We ran DFT-r2SCAN on GdF3 [Pnma] (remark: without LO-TO splitting) and found that its highest zone-center phonon is 495 cm⁻¹.

When ordered Sr0.5Ca1.5Zn [No. 99] is calculated with DFT-PBEsol (remark: without LO-TO splitting), the highest zone-center phonon is 173 cm⁻¹.

When SrAl2TiO6 [No. 15] is calculated with DFT-r2SCAN (remark: has imaginary modes; without LO-TO splitting), the highest zone-center phonon is 866 cm⁻¹.

We ran PET-OMat-S (machine-learned potential) on AgIr7 [P4/mmm] (-1.5% biaxial strain in the (110) plane) (remark: without LO-TO splitting) and found that its highest zone-center phonon is 207 cm⁻¹.

When Ca2BiSb2 [Immm] (+1.2% biaxial strain in the (100) plane) is calculated with DFT-r2SCAN (remark: without LO-TO splitting), the highest zone-center phonon is 176 cm⁻¹.

When Ti3InB [No. 221] is calculated with PET-MAD-S 1.6 (machine-learned potential) (remark: without LO-TO splitting), the highest zone-center phonon is 648 cm⁻¹.

When Zn2GeAs4 [No. 62] is calculated with DFT-r2SCAN (remark: without LO-TO splitting), the highest zone-center phonon is 287 cm⁻¹.

We ran DFT-r2SCAN on In6SbAs5 [No. 8] (remark: without LO-TO splitting) and found that its highest zone-center phonon is 248 cm⁻¹.

We ran PET-OMat-S (machine-learned potential) on ordered Y4FeIn0.5Ga2.5 [No. 139] (remark: without LO-TO splitting) and found that its highest zone-center phonon is 201 cm⁻¹.

When TeAsBr [No. 156] is calculated with BEEF-vdW (remark: without LO-TO splitting), the highest zone-center phonon is 221 cm⁻¹.

We ran B3LYP on AgCd2AlO4 [No. 121] (remark: without LO-TO splitting) and found that its highest zone-center phonon is 679 cm⁻¹.

We ran DFT-PBEsol on L12 Fe3Ge (-2% uniaxial strain along [111]) (remark: without LO-TO splitting) and found that its highest zone-center phonon is 299 cm⁻¹.

When Ba2WO5 [No. 62] (+1% uniaxial strain along [001]) is calculated with DFT-PBEsol (remark: without LO-TO splitting), the highest zone-center phonon is 828 cm⁻¹.

We ran PET-MAD-S 1.6 (machine-learned potential) on La6CuAgAl6Si4 [No. 189] (remark: without LO-TO splitting) and found that its highest zone-center phonon is 275 cm⁻¹.

When Mo4Ir3Pt [No. 42] is calculated with SevenNet-l3i5 (machine-learned potential) (remark: without LO-TO splitting), the highest zone-center phonon is 197 cm⁻¹.

When Sc3SbTe3 [No. 214] is calculated with r²SCAN+rVV10 (remark: without LO-TO splitting), the highest zone-center phonon is 235 cm⁻¹.